We ran r2SCAN+rVV10 on MgSb2Te4 in R-3m and found that its 50 K vibrational entropy is 58.1 J/(mol K), its 100 K vibrational entropy is 141.4 J/(mol K), its 200 K vibrational entropy is 249.9 J/(mol K), its 298 K vibrational entropy is 317.1 J/(mol K), its 600 K vibrational entropy is 437.5 J/(mol K) and its 1000 K vibrational entropy is 526.4 J/(mol K).

When K2Co(HPO3)2·2H2O in C2/m is calculated with r2SCAN+U, the 50 K vibrational entropy is 34 J/(mol K), the 100 K vibrational entropy is 104 J/(mol K), the 200 K vibrational entropy is 232 J/(mol K), the 298 K vibrational entropy is 332 J/(mol K), the 600 K vibrational entropy is 557 J/(mol K) and the 1000 K vibrational entropy is 754 J/(mol K).